With r2SCAN+U, we obtain for bavsiite (BaO₇Si₂V) a linear pressure coefficient of Eg of 1.2 meV/GPa, a calculated band-gap deformation potential dE_g/d ln V of -0.08 eV, a calculated V(∂Eg^dir/∂V) of 0.05 eV, a volume dependence of the magnetic moment, ∂ln m/∂ln V of 0.14 and a bulk modulus of elasticity of 65.1 GPa.

With r2SCAN+U, we obtain for FeLaO₆RuSr (space group Pc) a linear pressure coefficient of Eg of -8.0 meV/GPa, a calculated band-gap deformation potential dE_g/d ln V of 1.42 eV, a calculated V(∂Eg^dir/∂V) of 1.11 eV, a volume dependence of the magnetic moment, ∂ln m/∂ln V of 0.14 and a bulk modulus of elasticity of 177 GPa.

Calculations on GdO₃Y (space group Pnma) with r²SCAN yield a linear pressure coefficient of Eg of 15.7 meV/GPa, a calculated band-gap deformation potential dE_g/d ln V of -2.25 eV, a volume dependence of the magnetic moment, ∂ln m/∂ln V of 0.02 and a bulk modulus of elasticity of 143 GPa.

With r2SCAN+U+rVV10, we obtain for MnPO₃F·2H₂O (space group P1̄) a linear pressure coefficient of Eg of -14.3 meV/GPa, a calculated band-gap deformation potential dE_g/d ln V of 0.58 eV, a calculated V(∂Eg^dir/∂V) of 0.64 eV, a volume dependence of the magnetic moment, ∂ln m/∂ln V of 0.01 and a bulk modulus of elasticity of 40.7 GPa.

With r2SCAN+rVV10, we obtain for ordered Ba₀.₈Sr₀.₂Te (space group R3̄m) a linear pressure coefficient of Eg of -61.3 meV/GPa, a calculated band-gap deformation potential dE_g/d ln V of 2.03 eV, a calculated V(∂Eg^dir/∂V) of 1.99 eV and a bulk modulus of elasticity of 33.1 GPa.

With r²SCAN, we obtain for Ruddlesden–Popper Ag₂La₂O₁₀Ti₃ a linear pressure coefficient of Eg of -67.7 meV/GPa, a calculated band-gap deformation potential dE_g/d ln V of 9.12 eV, a calculated V(∂Eg^dir/∂V) of 4.00 eV and a bulk modulus of elasticity of 135 GPa.

With r2SCAN+rVV10, we obtain for C₁₆H₁₈S₂ (space group P1̄) a linear pressure coefficient of Eg of -186 meV/GPa, a calculated band-gap deformation potential dE_g/d ln V of 2.02 eV, a calculated V(∂Eg^dir/∂V) of 2.03 eV and a bulk modulus of elasticity of 10.9 GPa.

Calculations on Br₁₀PdY₆ (space group P1̄) with r2SCAN+rVV10 yield a linear pressure coefficient of Eg of -109 meV/GPa, a calculated band-gap deformation potential dE_g/d ln V of 2.36 eV, a calculated V(∂Eg^dir/∂V) of 2.53 eV and a bulk modulus of elasticity of 21.7 GPa.

With r2SCAN+rVV10, we obtain for MgSn₅Te₆ (space group C2/m) a linear pressure coefficient of Eg of -77.1 meV/GPa, a calculated band-gap deformation potential dE_g/d ln V of 3.61 eV, a calculated V(∂Eg^dir/∂V) of 2.81 eV and a bulk modulus of elasticity of 46.8 GPa.

With r²SCAN, we obtain for Cl₂O₃SiSr₂ (space group I4/m) a linear pressure coefficient of Eg of 49.9 meV/GPa, a calculated band-gap deformation potential dE_g/d ln V of -3.08 eV, a calculated V(∂Eg^dir/∂V) of -3.09 eV and a bulk modulus of elasticity of 61.8 GPa.

Calculations on K14Fe4O13 (space group P21/c) with r2SCAN+U yield a linear pressure coefficient of Eg of 76.8 meV/GPa, a calculated band-gap deformation potential dE_g/d ln V of -3.49 eV, a calculated V(∂Eg^dir/∂V) of -3.50 eV, a volume dependence of the magnetic moment, ∂ln m/∂ln V of 0.06 and a bulk modulus of elasticity of 45.4 GPa.

With r2SCAN+rVV10, we obtain for Te₄V (space group P4/mcc) a linear pressure coefficient of Eg of 42.7 meV/GPa, a calculated band-gap deformation potential dE_g/d ln V of -1.52 eV, a calculated V(∂Eg^dir/∂V) of -0.94 eV, a volume dependence of the magnetic moment, ∂ln m/∂ln V of 0.82 and a bulk modulus of elasticity of 35.7 GPa.

With r²SCAN, we obtain for Al₂B₂₈Sc (space group P1) a linear pressure coefficient of Eg of -13.5 meV/GPa, a calculated band-gap deformation potential dE_g/d ln V of 2.62 eV and a bulk modulus of elasticity of 193 GPa.

With r2SCAN+rVV10, we obtain for C₁₂H₁₄Cu₃I₃N₄S (space group P1̄) a linear pressure coefficient of Eg of -43.1 meV/GPa, a calculated band-gap deformation potential dE_g/d ln V of 0.63 eV, a calculated V(∂Eg^dir/∂V) of 0.60 eV and a bulk modulus of elasticity of 14.6 GPa.

Calculations on Cl₆HoNa₃ (space group P2₁/c) with r2SCAN+rVV10 (remark: 4f levels left out) yield a linear pressure coefficient of Eg of -27.3 meV/GPa, a calculated band-gap deformation potential dE_g/d ln V of 0.68 eV, a calculated V(∂Eg^dir/∂V) of 0.75 eV and a bulk modulus of elasticity of 24.8 GPa.

With r2SCAN+rVV10, we obtain for F₂H₄NO₂P (space group Pnma) a linear pressure coefficient of Eg of 107 meV/GPa, a calculated band-gap deformation potential dE_g/d ln V of -2.21 eV, a calculated V(∂Eg^dir/∂V) of -2.56 eV and a bulk modulus of elasticity of 20.7 GPa.